Computed values

1. beta-LiAl: MACE-MPA-0 (a learned potential that was trained on PBE), at its own relaxed structure and not DFT's unit cell volume 255.2 Å³, number of atoms in the cell 16, volume per atom 15.95 Å³
2. orthorhombic SrNiSn2Pb [Imm2, No. 44]: PET-OMat-S (machine-learned potential) unit cell volume 261.6 Å³, number of atoms in the cell 10
3. rhombohedral ZrTaC [R3m, No. 160]: SevenNet-0 (machine-learned potential) cell volume (hexagonal axes) 138.8 Å³, number of atoms in the cell 9
4. 3R-InCuO2: DFT (PBE) cell volume (hexagonal axes) 171.3 Å³, number of atoms in the cell 12
5. monoclinic C10H8Cl2N2O2 [Cc, No. 9]: r2SCAN+rVV10 unit cell volume (Z = 4) 995.5 Å³
6. trigonal Rb2Pt2Sn [P-3m1, No. 164]: r2SCAN meta-GGA cell volume V 201.6 Å³, number of formula units Z 1
7. monoclinic HfVO4 [P2/c, No. 13]: r2SCANh unit cell volume (12 atoms) 122.3 Å³
8. Ti4CSb2N [P-3m1]: DFT (PBEsol) volume of the conventional unit cell 114.8 Å³, number of atoms in the cell 8, volume per atom 14.35 Å³
9. rhombohedral CuInSe2 [R-3m, No. 166]: r2SCAN meta-GGA unit-cell volume (hexagonal axes) 243.0 Å³, number of atoms in the cell 12
10. L21 Cu2ZrAl: DFT (PBEsol) cell volume (16 atoms) 235.0 Å³
11. KInSi [P-6m2]: PET-MAD-S 1.6 (machine-learned potential) cell volume V (Z = 1) 92.84 Å³
12. triclinic TlCu3Ni3Ga(P2O7)4 [P1, No. 1]: r2SCAN+U volume of the unit cell (44 atoms) 491.0 Å³
13. hexagonal Ca2LaSi6 [P6/mmm, No. 191]: OFR2 unit cell volume (Z = 1) 185.0 Å³
14. trigonal HfTa5C6 [P-3m1, No. 164]: r2SCAN meta-GGA cell volume (Z = 1) 135.7 Å³
15. triclinic ordered CuZn0.5Cd0.5GaS3 [P1, No. 1]: r2SCAN+D4 conventional cell volume (12 atoms) 234.5 Å³
16. trigonal AuInTe2 [P3m1, No. 156]: DFT (PBEsol) unit cell volume (Z = 1) 130.9 Å³, volume per atom 32.74 Å³